First-principles data

GGA-PBE predicts that rock-salt yttrium monotelluride [Fm-3m] has a conventional cell volume of 234.6 Å³ and a number of formula units Z of 4. EAM (force field) gives rhombohedral Co3NiZr2 [R-3m] a cell volume V (hexagonal axes, Z = 3) of 247.8 Å³. MACE-MPA-0 (machine-learned potential) predicts that andalusite (Al2SiO5) has a unit cell volume of 354.6 Å³ and a number of formula units Z of 4. r2SCAN meta-GGA gives beta-MoB [Cmcm] a cell volume (Z = 4) of 82.40 Å³. r2SCAN+rVV10 predicts that K2Ga2As3 [P21/c] has a cell volume of 1434 Å³ and a number of formula units Z of 8. r2SCAN meta-GGA gives rhombohedral VTa2C2 [R-3m] a unit cell volume (hexagonal axes) of 178.2 Å³, a number of formula units Z of 3 and a volume per atom of 11.88 Å³. r2SCAN+rVV10 predicts that hexagonal TiZrTe2 [P-6m2] has a unit-cell volume of 90.04 Å³ and a number of formula units Z of 1. SevenNet-0 (machine-learned potential) gives ThGeTe [I4/mmm] a unit cell volume (Z = 4) of 329.7 Å³. MACE-MPA-0+D3(BJ) (machine-learned potential) predicts that trigonal Al2Ca2Te5 [P-3m1] has a unit cell volume (Z = 1) of 290.6 Å³. r2SCAN meta-GGA gives RbCrF6 [R-3] a unit cell volume (hexagonal axes, 24 atoms) of 358.6 Å³. GGA-PBE predicts that orthorhombic RhFeSc2La2 [Pnma] has a unit cell volume of 559.7 Å³ and a number of formula units Z of 4. r2SCAN+D3(BJ) predicts that HfTaSTe3 [P3m1] has a cell volume V (Z = 1) of 159.6 Å³. r2SCAN meta-GGA gives hexagonal Al3PtLu3Ge2 [P-62m] a volume of the unit cell of 168.0 Å³ and a number of formula units Z of 1. r2SCAN meta-GGA predicts that Rb2W2O3(O2)4·3H2O [P-1] has a volume of the conventional unit cell (Z = 2) of 588.5 Å³. SevenNet-l3i5 (machine-learned potential) gives monoclinic Ni3CoHf6Si6 [Cm] a volume of the conventional unit cell (32 atoms) of 488.9 Å³ and a volume per atom of 15.28 Å³. r2SCAN meta-GGA predicts that monoclinic Ni4Co2B [P2_1/c] has a cell volume V of 275.8 Å³ and a number of atoms in the cell of 28. GGA-PBEsol predicts that cubic ordered Ba0.25Ca0.75Se [Pm-3m] has a unit-cell volume (8 atoms) of 226.6 Å³ and a volume per atom of 28.33 Å³. GGA-PBEsol gives hexagonal VTi6Sc [P-6m2] a unit cell volume of 134.9 Å³ and a number of formula units Z of 1. HSE06 hybrid DFT predicts that cubic InZnPt [F-43m] has a unit-cell volume of 239.0 Å³ and a number of atoms in the cell of 12. GGA-PBEsol predicts that tetragonal GaIr2Fe4Si [P-4m2] has a volume of the conventional unit cell (8 atoms) of 97.54 Å³. GFN1-xTB (tight binding) predicts that orthorhombic SnMo3S4Se4 [Pmm2] (remark: doubtful: it relaxed to a cell whose proportions differ from the given one's by over 8%) has a cell volume V of 229.6 Å³ and a number of atoms in the cell of 12. optB86b-vdW gives ZnIn2Se4 [I-4] a unit-cell volume (14 atoms) of 379.1 Å³. r2SCAN+rVV10 gives trigonal Ir3RuLa2 [P-3m1] a unit-cell volume (Z = 3) of 338.2 Å³. GGA-PBEsol gives YHg [Pm-3m] a volume of the conventional unit cell (2 atoms) of 49.29 Å³ and a volume per atom of 24.64 Å³. RPBE predicts that α-lithium metaaluminate has a unit cell volume (hexagonal axes, 12 atoms) of 102.3 Å³. SevenNet-l3i5 (machine-learned potential) gives PdAu2In4 [R-3m] a cell volume (hexagonal axes, 21 atoms) of 490.1 Å³. r2SCAN meta-GGA predicts that orthorhombic In5Ag3Ba2 [Ibam] has a volume of the conventional unit cell of 1103 Å³, a number of formula units Z of 4 and a volume per atom of 27.58 Å³. r2SCAN meta-GGA gives tetragonal FeNa3N2 [P4_2/mnm] a unit-cell volume (Z = 2) of 201.5 Å³ and a volume per atom of 16.79 Å³. r2SCAN meta-GGA gives monoclinic Ti2RhMn2S8 [C2/m] a unit cell volume of 472.9 Å³, a number of formula units Z of 2 and a volume per atom of 18.19 Å³. GGA-PBE gives orthorhombic TaOSe [Pmn2_1] a unit-cell volume (Z = 2) of 104.1 Å³. r2SCAN meta-GGA predicts that monoclinic MnAgSe2 [Pm] has a unit cell volume of 176.1 Å³ and a number of formula units Z of 2. r2SCAN meta-GGA gives Gd11BiAl20O48 [F222] a conventional cell volume of 3562 Å³ and a number of atoms in the cell of 320.